Crystal; Symmetry; Functional; Refractive index n (λ → ∞); Electronic part of the relative permittivity (εel); 589 nm refractive index; Δn (long-wavelength limit); Birefringence Δn at 589 nm; Abbe coefficient; experiment
monoclinic VNpCaO6; C2/c; r2SCAN shifted to the HSE06 gap; 1.93; 3.71; 1.97; 0.286; 0.302; 28; -
orthorhombic PbO; Aem2; r2SCAN+rVV10 shifted to the HSE06 gap; 2.56; 6.54; 2.77; 0.158; 0.248; 8.3; "PbO (massicot, Pbcm): size of the birefringence 0.2 (at 671 nm, greatest minus least index, Li light); PbO (phase not stated): refractive index 2.61"
tetragonal YbCs2Cl4; I4/mmm; r2SCAN+rVV10 shifted to the HSE06 gap; 1.64; 2.71; 1.68; 0.017; 0.026; 21; -
monoclinic YErNa2S4; P2/m; r2SCAN shifted to the HSE06 gap; 2.20; 4.86; 2.31; 0.108; 0.133; 16; -